Hole carriers in Pt₂SeS₃ (space group C2/m) was studied in r²SCAN + spin-orbit coupling (remark: The undoped crystal's own electrons and holes change the coefficient by 10 μV/K or more up to 10¹⁹ per cm³ at 900 K, and the second set's often at heavier doping and lower temperature too. Those values, of which some even have their sign reversed, hang on the gap, and on giving electrons and holes the same relaxation time. r2SCAN usually makes a gap too narrow. HSE06 gives these bands a gap of 1.45 eV), where its highest power factor over relaxation time (300 K) equals 20 ×10¹⁰ W/(m K² s), its highest power factor over relaxation time (600 K) equals 38 ×10¹⁰ W/(m K² s) and its highest power factor over relaxation time (900 K) equals 53 ×10¹⁰ W/(m K² s).
A N-on-W antisite in ZnWN₂ (space group P6₃/mmc) was studied in r²SCAN with HSE06 band edges, where its transition level above valence band (0/-1) equals 0.01 eV, its transition level below conduction band (0/-1) equals 0.95 eV, its transition level above valence band (-1/-2) equals 0.10 eV, its transition level below conduction band (-1/-2) equals 0.86 eV, its transition level above valence band (-2/-3) equals 0.45 eV and its transition level below conduction band (-2/-3) equals 0.51 eV.
Within r²SCAN, SrIrCu₂ (space group R3̄m) is found to have a shear modulus of 31.4 GPa, a Young's modulus of 83.6 GPa, a Poisson ratio of 0.33, a density of 8.46 g/cm³, a hydrostatic bulk modulus of 76.0 GPa and a universal anisotropy index of 5.6.
Within r²SCAN+rVV10, K2YUTe4 (space group P2/m) is found to have a mean Bader charge (K) of 0.79 e, a mean Bader charge (Y) of 1.88 e, a mean Bader charge (U) of 1.72 e and a mean Bader charge (Te) of -1.30 e.